## NaPaO$_3$ in R$\bar{3}$c, gap: G0W0
the Bethe-Salpeter equation (on r2SCAN's bands) results
binding energy of the lowest singlet exciton by the Bethe-Salpeter equation: 0.917 eV
height of the first bright exciton above the lowest singlet: 683 meV
separation of the lowest singlet from the first that isn't dark: 345 meV
height of the lowest singlet exciton above the lowest triplet: 234.5 meV